Computed values

We ran r2SCAN on pyrite-type lead dioxide (for T = 300 K) and found that its phonon frequency at which cumulative κ_lat reaches 50% of the total is 71 cm⁻¹ and its phonon frequency at which cumulative κ_lat reaches 90% of the total is 182 cm⁻¹.
When TiNF (titanium nitride fluoride) (space group Pmmn, #59) (for T = 300 K) is calculated with r2SCAN+rVV10, the phonon frequency at which cumulative κ_lat reaches 50% of the total is 90 cm⁻¹ and the phonon frequency at which cumulative κ_lat reaches 90% of the total is 305 cm⁻¹.
When Ba2O4Rh (space group I41/acd, #142) (for T = 300 K) is calculated with r2SCAN, the phonon frequency at which cumulative κ_lat reaches 50% of the total is 62 cm⁻¹ and the phonon frequency at which cumulative κ_lat reaches 90% of the total is 283 cm⁻¹.
When BNiSe3 (space group C2/m, #12) (for T = 600 K) is calculated with r2SCAN+rVV10, the phonon frequency at which cumulative κ_lat reaches 50% of the total is 56 cm⁻¹ and the phonon frequency at which cumulative κ_lat reaches 90% of the total is 119 cm⁻¹.
When delafossite CuAlO2 (space group R-3m) (at 300 K) is calculated with r2SCAN, the phonon frequency at which cumulative κ_lat reaches 50% of the total is 143 cm⁻¹ and the phonon frequency at which cumulative κ_lat reaches 90% of the total is 378 cm⁻¹.
When CdInPS (space group R3m, #160) (for T = 600 K) is calculated with r2SCAN+rVV10, the phonon frequency at which cumulative κ_lat reaches 50% of the total is 39 cm⁻¹ and the phonon frequency at which cumulative κ_lat reaches 90% of the total is 89 cm⁻¹.
When olivine S4Tm2Zn (for T = 600 K) is calculated with r2SCAN, the phonon frequency at which cumulative κ_lat reaches 50% of the total is 31 cm⁻¹ and the phonon frequency at which cumulative κ_lat reaches 90% of the total is 72 cm⁻¹.
We ran r2SCAN on HfO8Zr3 (space group P1, #1) (for T = 600 K) and found that its phonon frequency at which cumulative κ_lat reaches 50% of the total is 74 cm⁻¹ and its phonon frequency at which cumulative κ_lat reaches 90% of the total is 368 cm⁻¹.